Simulation summary

- LaCo2Sb2 (I4/mmm): DFT-r2SCAN electrons per atom (filled shells, Sb 5s) 1.5, band centre from the Fermi level (filled shells, Sb 5s) -10.36 eV, electrons per atom (filled shells, Sb 5p) 3.5, band centre from the Fermi level (filled shells, Sb 5p) -3.92 eV
- Sc3Pt2Au3 (P-62m): DFT-r2SCAN permittivity at 633 nm (ε1) -2.1, permittivity at 633 nm (ε2) 17
- SrLaCuTiO6 (Pmma): r2SCAN+U volume 11.8 Å³ per atom
- La3Zn2Al9 (Immm): DFT-r2SCAN unscreened plasma energy of free electrons 3.63 eV, least unscreened plasma energy over polarisations 3.43 eV, lowest plasmon 13.56 eV, plasmonic quality −ε1/ε2 at 633 nm 0.13, sunlight absorbed by an opaque piece 35 %, daylight through a 10 nm film 16 %
- AlN, Zr_Al-Hf_Al pair: DFT-r2SCAN (remark: at or just beyond a band edge in HSE06) transition level above valence band (-1/-2) 5.05 eV
- Mg2Cd3TeS4 (I-4m2): r2SCAN and r2SCAN+rVV10 (remark: signs depend on the cell's orientation) Pockels coefficient (r13) 1.92 pm/V, Pockels coefficient (r51) 1.71 pm/V
- H (I4/mmm): rVV10 lowest optical phonon at the zone centre (negative if imaginary) 196.7 cm⁻¹
- CdSe (Fm-3m), -1% (001) biaxial strain: optB86b-vdW lowest optical phonon at the zone centre (negative if imaginary) 82.52 cm⁻¹